With MACE-MPA-0 (machine-learned potential), we obtain for L21 GaCo₂Fe a unit cell volume of 188.8 Å³ and a number of formula units Z of 4.
With MACE-MPA-0+D3(BJ) (machine-learned potential), we obtain for ScLiO₂ in #92 a unit cell volume of 204.5 Å³ and a number of atoms in the cell of 16.
Calculations on Mg2Hf2Ti in I4/mmm with DFT (PBEsol) yield a unit cell volume of 207.2 Å³, a number of atoms in the cell of 10 and a volume per atom of 20.72 Å³.
Calculations on La₈P₂Te₄SeS in #12 with PET-OMat-S (machine-learned potential) yield a unit cell volume of 977.0 Å³ and a number of formula units Z of 2.
With DFT (r2SCAN), we obtain for Ti₂SrBaO₆ in #225 a unit cell volume (40 atoms) of 495.7 Å³.
Calculations on OsK₂O₂F₄ in #12 with DFT (LDA) yield a unit cell volume (Z = 2) of 240.2 Å³.
Calculations on PdMg₂Sr in #160 with DFT (r2SCAN) yield a unit cell volume (hexagonal axes, Z = 3) of 325.2 Å³.
With GFN1-xTB (tight binding), we obtain for SnSi2 in P3m1 a unit cell volume (Z = 2) of 151.2 Å³.